First-principles data

orthorhombic FrSF5 (space group Pnma, no. 62); DFT-r2SCAN; calculated smallest direct band-gap energy E_g,dir: 5.45 eV; calculated E_g^SOC: 5.45 eV; calculated minimum vertical band gap in the presence of SOC: 5.45 eV
orthorhombic N4H16P4O12 (space group Cmce, no. 64); DFT-HSE06; calculated smallest direct band-gap energy E_g,dir: 7.29 eV
tetragonal TiCl3F (space group I41/a, no. 88); DFT-r2SCAN; calculated smallest direct band-gap energy E_g,dir: 2.45 eV
orthorhombic PbHgRb2 (space group Cmcm, no. 63); DFT-HSE06; calculated smallest direct band-gap energy E_g,dir: 0.61 eV; calculated E_g^SOC: 0.56 eV; calculated minimum vertical band gap in the presence of SOC: 0.72 eV
monoclinic YKP2O6 (space group C2/c, no. 15); DFT-HSE06; calculated smallest direct band-gap energy E_g,dir: 6.21 eV; calculated E_g^SOC: 6.02 eV
triclinic RuCsHBr6 (space group P-1, no. 2); DFT-HSE06; calculated smallest direct band-gap energy E_g,dir: 1.48 eV
tetragonal CuBiPbO2Se (space group P4/nmm, no. 129); DFT-HSE06; calculated smallest direct band-gap energy E_g,dir: 1.35 eV
trigonal MoBaSbO6 (space group P312, no. 149); DFT-HSE06; calculated smallest direct band-gap energy E_g,dir: 2.20 eV
monoclinic CrLiNa3SbO6 (space group C2, no. 5); DFT-HSE06; calculated smallest direct band-gap energy E_g,dir: 4.50 eV; calculated E_g^SOC: 4.46 eV
triclinic AlTlSi3O8 (space group P-1, no. 2); DFT-HSE06; calculated smallest direct band-gap energy E_g,dir: 6.11 eV; calculated E_g^SOC: 5.75 eV; calculated minimum vertical band gap in the presence of SOC: 5.87 eV
hexagonal chromium dinitride (CrN2) (space group P63/mmc, no. 194); r2SCANh; calculated smallest direct band-gap energy E_g,dir: 1.02 eV; crystallographic density D_x: 5.78 g/cm^3; formation energy with respect to competing phases: 457 meV/atom
tetragonal PaLaSi2O8 (space group I-4m2, no. 119); DFT-HSE06; calculated smallest direct band-gap energy E_g,dir: 4.57 eV; calculated E_g^SOC: 4.35 eV; calculated minimum vertical band gap in the presence of SOC: 4.36 eV